Computed values

compound, symmetry, system, method, remark, result
Cu/AlSb(110) Schottky contact, -, -, DFT (r2SCAN), -, interface energy 0.855 J/m²
CrBaP₂O₇, P-1, at 300 K, r2SCAN+U, -, frequency below which heat is carried (50%) 53 cm-1; frequency below which heat is carried (90%) 310 cm-1
NiCoFe₅, Cm, -, GAM, -, formation energy -0.05 eV/atom
BeZnSe₂, I-42d, at 600 K, DFT (r2SCAN), -, lattice thermal conductivity within one 100 nm grain (a) 4.5 W/(m K); lattice thermal conductivity within one 100 nm grain (b) 4.5 W/(m K); lattice thermal conductivity within one 100 nm grain (c) 4.2 W/(m K)
Ca3BN3, P4/mmm, electrons, HSE06 + spin-orbit coupling, -, Seebeck coefficient at 600 K (doping 1e+18 per cm³) -468 μV/K; Seebeck coefficient at 600 K (doping 1e+19 per cm³) -273 μV/K; Seebeck coefficient at 600 K (doping 1e+20 per cm³) -108 μV/K
RuNbSb half-Heusler, -, selenium substituting for antimony (SeSb), hybrid DFT (HSE06), further charges may be stable, transition level above valence band (+1/0) 1.02 eV; transition level below conduction band (+1/0) 0.00 eV
Pt3RhO5, P-3m1, -, DFT (r2SCAN), -, formation energy -0.52 eV/atom
Ir₂LaSi, I4₁/amd, -, DFT (r2SCAN), -, elastic constant (C11) 258 GPa; elastic constant (C12) 113 GPa; elastic constant (C13) 130 GPa; elastic constant (C33) 272 GPa; elastic constant (C44) 60.6 GPa; elastic constant (C66) 93.0 GPa
Be₅Pd, F-43m, -, DFT (r2SCAN), -, mean Bader basin volume (Pd) 26.0 Å³; mean Bader basin volume (Be) 2.6 Å³
Cu₂MgGeSe₄, I-4, -, DFT (r2SCAN), -, volume 22.6 Å³/atom
6R-CaSi2, R-3m, -, DFT (r2SCAN), -, bulk modulus 67 GPa
Ir₂Li₃H₉, P6₃/mmc, -, hybrid DFT (HSE06), -, calculated band gap 2.94 eV